According to PBE, trigonal Cu2ULiP2 (P-3m1, No. 164) has a volume of 15.1 Å³/atom.
According to r2SCAN, Ag3NbSbO2(PO4)3 (Cc) has a calculated band gap of 1.67 eV.
At the optB86b-vdW level, monoclinic PtMgI4 (P2_1/c, No. 14) shows a density of 6.11 g/cm³.
At the r2SCAN level, tetragonal SbO2 (P4_2/mnm, No. 136) shows a density of 6.28 g/cm³, an energy above competing phases of 290 meV/atom, a cohesive energy of 3.95 eV/atom and a states at Fermi level of 0.30 per eV per atom. Experimentally, SbO2 (cervantite, Pna21) has a density of 6.64 g/cm³ (synthetic). Experimentally, SbO2 (phase not stated) has a cohesive energy of 4.1853 eV per atom (0 K).
According to PBEsol, Cu (Fm-3m) (-1.6% biaxial strain in the (001) plane) has a resistivity from phonons at 300 K (in the basal plane) of 1.633 μΩ cm, a resistivity from phonons at 300 K (along c) of 1.624 μΩ cm, an electron-phonon coupling constant λ of 0.117 and an electrons' mean free path at 300 K of 41.06 nm. In the lab, unstrained Cu (Fm-3m) shows an electron–phonon coupling constant of 0.13 (tunnelling). In the lab, unstrained Cu (fcc, Fm-3m) shows a resistivity of 1.72 μΩ cm (293 K).
According to HSE06, KCaBi (P-62m) has a calculated least direct gap of 0.57 eV.
At the PBEsol level, AlBPSb (P3m1) shows a lowest optical phonon at the zone centre (negative if imaginary) of 83.56 cm⁻¹.
According to r2SCAN+rVV10, RbSrPSe2S2 (Pnma) has a change of the mean refractive index with pressure of 37.01 10⁻³ per GPa, a largest stress-optic coefficient of 25.4 per TPa, a largest acousto-optic figure of merit for longitudinal sound of 66 10⁻¹⁵ s³/kg and a largest Brillouin figure n⁷p²/ρv of 1069.5 10⁻⁹ m² s/kg.
At the HSE06@PBE level, cubic antiperovskite Na3OCl (+0.5% equibiaxial strain in (001)) shows a calculated band gap of 3.69 eV.
According to WC, SrGaGeH (P3m1) (+1.5% biaxial strain in the (0001) plane) has a volume of 19.1 Å³/atom.
According to PBEsol, trigonal BeNi2Si2 (P-3m1, No. 164) has a spin polarisation of the current, negative for the minority spin of 0.0 %.
At the r2SCAN level, hexagonal Mn2Se3 (P-6m2, No. 187) shows a magnetisation of 0.82 T, a size of the spin polarisation at Fermi level of 100 % and a lead of parallel spins over the best other order of 8 meV per magnetic atom.
According to HSE06, hexagonal Zn3YP3 (P6_3/mmc, No. 194) has a calculated least direct gap of 2.02 eV, a density of 4.58 g/cm³ and an energy above competing phases of -11 meV/atom.
At the r2SCAN+rVV10, fully quasi-harmonic level, rhombohedral BeCs4P2 (R-3m, No. 166) shows a mean linear thermal expansion at 300 K in the full quasi-harmonic approximation by r2SCAN of 30.3 10⁻⁶/K.
At the LDA level, tetragonal SnNbPb2O6 (P4mm, No. 99) shows a calculated band gap of 0.00 eV.
At the rSCAN level, tetragonal TiNbSr2O6 (P4/mmm, No. 123) (remark: doubtful: it includes the strain energy of another functional's geometry) shows an energy of formation of -3.35 eV/atom.
At the r2SCAN level, monoclinic Pb2Cs3F7 (Pc, No. 7) (remark: without LO-TO splitting) shows a top optical phonon of 410 cm-1.
At the r2SCAN+rVV10 level, rhombohedral CsSiI3 (R3m, No. 160) shows a calculated Kane energy of the transition across the least direct gap of 3.00 eV.
According to r2SCAN+rVV10, trigonal NaKAs2Te2O12 (P-3, No. 147) has a density of 4.60 g/cm³, an energy above competing phases of 0 meV/atom and a cohesive energy of 4.08 eV/atom.
According to r2SCAN, rhombohedral Nb2GeB2 (R-3m, No. 166) has a density of 7.43 g/cm³, a cohesive energy of 6.38 eV/atom and a states at Fermi level of 0.441 per eV per atom.
According to PBE0@PBE, NaNbS2 (P63/mmc) (-0.5% uniaxial strain along [0001]) has a calculated smallest direct gap of 2.607 eV.
According to r2SCAN, monoclinic K2Si4O9 (C2, No. 5) has a static permittivity of 4.7.
According to rev-vdW-DF2, rhombohedral Ir2Bi3I3 (R32, No. 155) has a volume of 28.7 Å³/atom.
According to r2SCAN+rVV10, orthorhombic NaBe2BO3F2 (Ccc2, No. 37) has an energy of formation of -2.91 eV/atom.